formula & space group & theory & B$_0$ [GPa] \\
\hline
trigonal GaCaSiH & P3m1 & PET-OMAD-S (machine-learned potential) & 56 \\